Calculated properties

hexagonal ScTi3 (P6_3/mmc)
functional: DFT-r2SCAN
unsigned quadrupole coupling constant (QCC) of Ti: 14.2 MHz
highest Ti NQR frequency: 3.01 MHz

AuCu3-type TmIn3 (111)/orthorhombic InGaN2 (010) [wurtzite (10-10)] contact
functional: r2SCAN+rVV10 with HSE06 band edges
remark: this method failed a lab check: a barrier's change between two metals on one substrate; 4f levels left out
n-type Schottky barrier height: 0.01 eV
p-type Schottky barrier height: 1.59 eV

Cs2NaRuCl6 (P-3m1)
functional: r2SCAN+rVV10
maximum spin moment within an atomic sphere: 0.75 μ_B

orthorhombic Na2NiVF7 (Imma)
functional: r2SCAN+U
shear modulus G: 35.2 GPa
modulus of elasticity in tension: 89.5 GPa
Poisson ratio: 0.27
ρ: 3.48 g cm⁻³
bulk modulus: 65.0 GPa
universal elastic anisotropy index: 0.13

orthorhombic NbW5 (Cmmm)
functional: DFT-r2SCAN
Tc with μ* = 0.10: 0.00 K
Tc with μ* = 0.16: 0.00 K

orthorhombic Rh2Sn (Pnma)
functional: DFT-r2SCAN
shear modulus G: 67.3 GPa
modulus of elasticity in tension: 181 GPa
Poisson ratio: 0.35
ρ: 11.4 g cm⁻³
bulk modulus: 197 GPa
universal elastic anisotropy index: 0.23

tetragonal Hf2MnGa (P4/mmm)
functional: DFT-r2SCAN
Vzz(Hf): 0.89 ×10²¹ V/m²
(Vxx − Vyy)/Vzz at the Hf site: 0.00
unsigned quadrupole coupling constant (QCC) of Hf: 72.2 MHz
highest Hf NQR frequency: 15.5 MHz
Vzz(Mn): 2.96 ×10²¹ V/m²
(Vxx − Vyy)/Vzz at the Mn site: 0.00

orthorhombic SrS3 (strontium trisulfide) (Aea2), substitutional arsenic impurity at the sulfur site, Wyckoff position 4a (0, 0, 0.46)
functional: DD-RSH-CAM
(+1/0) donor level above the valence band: 0.17 eV
(+1/0) donor level below the conduction band: 2.50 eV
(0/−1) acceptor level above the valence band: 1.37 eV
(0/−1) acceptor level below the conduction band: 1.30 eV

tetragonal ThOTe (001) with a hexagonal BN (0001) overlayer
functional: r2SCAN+rVV10 with HSE06 band edges
valence band offset ΔEv (positive if lower in the substrate): -1.03 eV
conduction band offset ΔEc (positive if lower in the substrate): 3.95 eV

monoclinic ordered Sr0.5Ca0.5O2 (P2/c)
functional: DFT-PBEsol
polycrystalline longitudinal sound velocity: 5.975 km/s
isotropic aggregate VS: 3.202 km/s
θD from elastic constants: 446.3 K

Pm-3m LaPd3(100) on Fm-3m MgO(100)
functional: r2SCAN+rVV10
remark: this method failed a lab check: work of separation
work of separation (WoS): 1.31 J/m2

KMgP (P4/nmm)
functional: DFT-r2SCAN
maximum phonon frequency: 366 1/cm
zone-center wavenumber νLO of the highest longitudinal mode: 365 1/cm
mean phonon frequency: 194 1/cm
Debye temperature from the first moment of the phonon density of states: 372 K
maximum phonon gap width Δω_max: 0 1/cm
zero-point energy correction: 36.1 meV/atom

Sr2Fe2O5 (Pbcm)
functional: DFT-HSE06
maximum absolute local magnetic moment on Fe (atomic-sphere integration): 3.96 μ_B
maximum absolute local magnetic moment on O (atomic-sphere integration): 0.12 μ_B
experiment: Sr2Fe2O5 (Pnma): ordered moment 4.5 μB (for Fe, 77 K)

tetragonal Ir2AuSi2 (I4/mmm), (101) surface plane, 10.4 Å thick layer
functional: HISS+SOC
electronic DOS in a window of about ±0.2 eV centered on the Fermi energy: 0.205 states/eV per atom

cubic Au7Cu (Fm-3m)
functional: EAM (force field)
lowest optical-branch frequency at the BZ center (negative for an imaginary mode): 44.47 1/cm

tetragonal ordered Cd0.5Zn0.5S (P-4m2)
functional: DFT-r2SCAN
maximum phonon frequency: 320 1/cm
zone-center wavenumber νLO of the highest longitudinal mode: 320 1/cm
mean phonon frequency: 192 1/cm
Debye temperature from the first moment of the phonon density of states: 368 K
maximum phonon gap width Δω_max: 63 1/cm
zero-point energy correction: 35.6 meV/atom

tetragonal Rb2SeCl4 (I4/mmm)
functional: r2SCAN+rVV10 shifted to the HSE06 gap
n(0): 1.83
high-frequency relative permittivity: 3.36
real refractive index (589 nm): 1.89
long-wavelength birefringence: 0.380
birefringence value (Δn) at λ = 589 nm: 0.443
Abbe coefficient: 18

monoclinic Ca5NbN5 (Cm)
functional: DFT-r2SCAN
C44: 38.0 GPa
C55: 27.2 GPa
C66: 51.9 GPa
C15: 6.1 GPa
C25: 4.1 GPa
C35: 2.4 GPa

Cmcm ScGe2(010) on P4/mmm MnGa(110)
functional: r2SCAN+rVV10
work of separation (WoS): 2.68 J/m2
shortest interatomic distance across the interface: 2.64 Å
contact potential difference Φ(film) − Φ(substrate): 0.652 eV

monoclinic MnV4O12 (C2)
functional: r2SCAN+U
energy above hull (E_hull): 66 meV/atom
ρ: 3.25 g cm⁻³

Cd2SSe (P3m1)
functional: DFT-PBEsol
mean atomic volume: 26.5 Å³ per atom

rhombohedral ordered PbS0.25Se0.5Te0.25 (R3m), under biaxial strain of +3% in the (11-20) plane
functional: DFT-PBEsol
remark: without LO-TO splitting
maximum zone-center phonon frequency (no LO-TO splitting): 191 1/cm

rhombohedral SrMg2Cu2Sn2 (R-3m)
functional: DFT-r2SCAN
Sr 4d projected DOS at the Fermi level (states/eV per Sr atom): 0.42
Cu 3d projected DOS at the Fermi level (states/eV per Cu atom): 0.053
Sn 5s projected DOS at the Fermi level (states/eV per Sn atom): 0.008
Sn 5p projected DOS at the Fermi level (states/eV per Sn atom): 0.28

rhombohedral Rb3LuCl6 (R-3)
functional: r2SCAN+rVV10
mean atomic volume: 33.3 Å³ per atom